MACE-MPA-0 (machine-learned potential) gives Cu3SrO4 (Cmmm, no. 65) a cell volume (16 atoms) of 221.4 Å³ and a volume per atom of 13.84 Å³.